- Bi₂PtCa₆ [P6̄2m, No. 189]: r2SCAN+rVV10 E above hull 50 meV per atom, E_coh 3.57 eV per atom, DOS(EF) 0.45 per eV per atom, γ_bare 9.45 mJ/(mol K²), volumetric mass density 5.22 g cm⁻³, heat of formation with spin-orbit effects included -0.827 eV per atom